At the PET-OMAD-S (machine-learned potential) level, AlAgHg$_{2}$S$_{4}$ [I$\bar{4}$2m] shows a unit cell volume of 366.3 Å³ and a number of formula units Z of 2. At the GGA-PBEsol level, PbBa$_{2}$GeO$_{6}$ [P4/mmm] shows a unit cell volume of 137.8 Å³ and a number of atoms in the cell of 10. At the r²SCAN level, Ga$_{2}$ZnNiY [I$\bar{4}$m2] shows a volume of the conventional unit cell (10 atoms) of 169.8 Å³. According to r²SCAN, CdPd$_{2}$Lu [P4/mmm] has a conventional cell volume (4 atoms) of 73.28 Å³. At the PET-MAD-S 1.6 (machine-learned potential) level, Ga$_{5}$PAs$_{4}$ [I$\bar{4}$m2] shows a unit-cell volume of 445.6 Å³ and a number of formula units Z of 2. According to r²SCAN, CaScAlSiO6 [P21/c] has a conventional cell volume of 468.0 Å³, a number of atoms in the cell of 40 and a volume per atom of 11.70 Å³. At the r²SCAN level, ordered NiGa$_{0.5}$Al$_{0.5}$ [P4/mmm] shows a volume of the conventional unit cell (4 atoms) of 47.28 Å³. According to PET-OMAD-S (machine-learned potential), PtPd$_{3}$SiGe$_{3}$ [Imm2] has a cell volume V of 242.0 Å³ and a number of atoms in the cell of 16. According to SCAN+rVV10, PtSn$_{2}$NbTe$_{4}$Se$_{4}$ [P2/m] has a unit cell volume of 328.6 Å³, a number of atoms in the cell of 12 and a volume per atom of 27.38 Å³. At the GGA-PBEsol level, L12 ZrRh3 [Pm-3m] shows a cell volume V (Z = 1) of 59.51 Å³ and a volume per atom of 14.88 Å³. According to r2SCAN+rVV10, ZnBiLaO$_{4}$ [P4/nmm] has a unit cell volume of 228.3 Å³ and a number of atoms in the cell of 14. According to MACE-MPA-0 (machine-learned potential), Zr$_{2}$HfS$_{6}$ [P$\bar{3}$m1] has a cell volume (Z = 1) of 165.8 Å³. According to EAM (force field), Ag3PdNi [P2/m] has a unit cell volume (10 atoms) of 155.2 Å³. At the r²SCAN level, Mg$_{2}$Ca$_{6}$N [Fm$\bar{3}$m] shows a cell volume of 1101 Å³ and a number of formula units Z of 4. At the r²SCAN level, NiTeO$_{4}$ [P2$_{1}$/c] shows a cell volume of 131.3 Å³, a number of atoms in the cell of 12 and a volume per atom of 10.94 Å³. According to GGA-PBE, Zn$_{5}$Pr [P6/mmm] has a unit cell volume (Z = 1) of 108.4 Å³ and a volume per atom of 18.06 Å³. According to GGA-PBEsol, caesium cadmium triiodide (CsCdI$_{3}$) [Pm$\bar{3}$m] has a unit cell volume (Z = 1) of 204.5 Å³. According to r²SCAN, MgSbF5 [P21/c] has a unit cell volume of 383.6 Å³, a number of atoms in the cell of 28 and a volume per atom of 13.70 Å³. According to SevenNet-0 (machine-learned potential), Ir$_{5}$Ta [Cmmm] has a unit-cell volume (Z = 2) of 180.3 Å³ and a volume per atom of 15.03 Å³. According to PET-MAD-S 1.6 (machine-learned potential), ordered Mg$_{2}$SnS$_{0.5}$Te$_{2.5}$ [P3m1] has a cell volume of 323.8 Å³, a number of atoms in the cell of 12 and a volume per atom of 26.99 Å³. At the BEEF-vdW level, AlAu$_{2}$Mg [P4/mmm] shows a unit cell volume of 69.99 Å³, a number of formula units Z of 1 and a volume per atom of 17.50 Å³. According to GGA-PBEsol, CaMnRhAs2 [F222, No. 22] (remark: doubtful: it relaxed to a cell whose proportions differ from the given one's by over 8%) has a conventional cell volume of 340.3 Å³ and a number of atoms in the cell of 20. According to GGA-PBEsol, Sc$_{2}$LaCs$_{3}$S$_{6}$ [Cm] has a unit cell volume of 649.6 Å³, a number of atoms in the cell of 24 and a volume per atom of 27.07 Å³. At the MACE-MPA-0 (machine-learned potential) level, SnSiO$_{4}$ [P$\bar{3}$m1] shows a unit cell volume of 267.2 Å³ and a number of formula units Z of 2.